tetragonal Ti2NbCN2 (space group I4mm) by SevenNet-l3i5 (machine-learned potential) -> shear modulus (VRH average) 149.4 GPa, isotropic Young's modulus in the Voigt–Reuss–Hill (VRH) scheme 377.3 GPa, elastic constant C11 469.9 GPa, elastic constant C12 211.1 GPa, elastic constant C13 137.6 GPa, elastic constant C33 474.3 GPa